First-principles data

BaZnSbTe4 (space group #14) by r²SCAN -> energy of formation -0.79 eV per atom